{"formula": "Ba2SmNbO6", "sg": "Fm-3m", "case": "holes", "xc": "r²SCAN + spin-orbit coupling", "peak τ-scaled power factor σS²/τ at room temperature [×10¹⁰ W/(m K² s)]": 35, "peak τ-scaled power factor σS²/τ at 600 K [×10¹⁰ W/(m K² s)]": 70, "peak τ-scaled power factor σS²/τ at 900 K [×10¹⁰ W/(m K² s)]": 92}
{"formula": "monoclinic K₃NiO₈Pd₃", "sg": "C2/m", "xc": "r²SCAN+U shifted to the HSE06 gap", "static refractive index n(0)": 2.34, "high-frequency dielectric constant": 5.49, "index of refraction at 589 nm": 2.56, "birefringence Δn at long wavelengths": 0.427, "optical anisotropy Δn (589 nm)": 0.634, "lowest photon energy with direct absorption coefficient α_dir ≥ 1 μm⁻¹ [eV]": 2.30}
{"formula": "Y3Fe5O12", "sg": "Ia-3d", "xc": "HSE06", "computed band gap [eV]": 3.21, "experiment": "band gap = 3.0 eV"}
{"formula": "rhombohedral Ga₂MgRuSc₄", "sg": "R-3m", "xc": "r2SCAN", "zz component of the Mg electric-field-gradient tensor in its principal axis system [×10²¹ V/m²]": -0.78, "magnesium electric field gradient (EFG) asymmetry parameter": 0.00, "magnitude of C_Q(Mg) [MHz]": 3.74, "highest ν_NQR(Mg) [MHz]": 1.12, "zz component of the Ru electric-field-gradient tensor in its principal axis system [×10²¹ V/m²]": 6.37, "ruthenium electric field gradient (EFG) asymmetry parameter": 0.00}
{"formula": "orthorhombic Al₂La₆Sn", "sg": "Immm", "xc": "r2SCAN", "maximum ρλ over the transport axes [×10⁻¹⁶ Ω m²]": 61.3, "degree of transport spin polarisation [%]": -1}
{"formula": "monoclinic C₄H₃BrN₂", "sg": "P2₁/c", "xc": "r²SCAN+rVV10", "formation energy from the elements [eV atom⁻¹]": 0.08}
{"formula": "triclinic F₂OV", "sg": "P1", "xc": "r²SCAN+U", "second-order elastic constant C11 [GPa]": 75.3, "second-order elastic constant C12 [GPa]": -31.3, "second-order elastic constant C13 [GPa]": 22.6, "second-order elastic constant C22 [GPa]": 82.0, "second-order elastic constant C23 [GPa]": 30.1, "second-order elastic constant C33 [GPa]": 131}
{"formula": "orthorhombic Au₃PSr₂", "sg": "Pmm2", "xc": "r2SCAN", "interband imaginary permittivity ε″ at 3 eV": 9.6, "interband imaginary permittivity ε″ at 5 eV": 5.0}
{"formula": "triclinic BrI₇O₂W₂", "sg": "P1", "xc": "LDA", "remark": "doubtful: it includes the strain energy of another functional's geometry", "formation energy from the elements [eV atom⁻¹]": -1.06}
{"formula": "cubic Ag₃CuI₄", "sg": "P-43m", "xc": "r²SCAN+rVV10", "computed band gap [eV]": 1.52}
{"formula": "cubic Ag₂AlZr", "sg": "Fm-3m", "xc": "r2SCAN", "Ag 4d partial density of states at the Fermi level per eV per Ag atom": 0.055, "Zr 4d partial density of states at the Fermi level per eV per Zr atom": 0.83, "Al 3p partial density of states at the Fermi level per eV per Al atom": 0.21}
{"formula": "chalcopyrite CdSb₂Sn", "xc": "r2SCAN", "a-axis length [Å]": 6.567, "c [Å]": 12.98, "density [g/cm³]": 5.634, "mean nearest-neighbor separation [Å]": 2.830, "avg. distance from Sn to its 4 NNs [Å]": 2.837}
{"formula": "tetragonal FeRh₅Sc₄", "sg": "P4/mmm", "xc": "r²SCAN + spin-orbit coupling", "magnetic anisotropy constant K [MJ/m³]": -0.67, "magnetocrystalline energy [meV per magnetic atom]": -0.67}
{"formula": "tetragonal GePd₂SiY", "sg": "I4mm", "xc": "r2SCAN", "second-order elastic constant C11 [GPa]": 196, "second-order elastic constant C12 [GPa]": 72.5, "second-order elastic constant C13 [GPa]": 115, "second-order elastic constant C33 [GPa]": 209, "second-order elastic constant C44 [GPa]": 59.6, "second-order elastic constant C66 [GPa]": 38.9}
{"formula": "tetragonal GdO₈P₂Tb", "sg": "I-4m2", "xc": "r2SCAN", "separation between the lowest conduction band and the next one of the same spin [eV]": 0.00, "energy distance to the bottom of the conduction band of opposite spin [eV]": 1.30, "valence-band hole effective mass [m_0]": 3.3, "density-of-states mass m_d* for holes [m_0]": 4.2, "effective valence band density of states (300 K) [per cm³]": 2.2e+20, "separation of the two highest valence bands in the VBM spin channel [eV]": 0.00}
{"formula": "orthorhombic GeO₄Sr₂", "sg": "Pna2₁", "case": "Li_{Sr} defect, Wyckoff position 4a at (0.2, 0.71, 0.14), chemical potentials most favourable to the defect", "xc": "r²SCAN with HSE06 band edges", "defect formation energy at the valence band maximum (q = +1) [eV]": 1.66, "defect formation energy at the valence band maximum (q = 0) [eV]": 3.29, "defect formation energy at the valence band maximum (q = -1) [eV]": 3.37}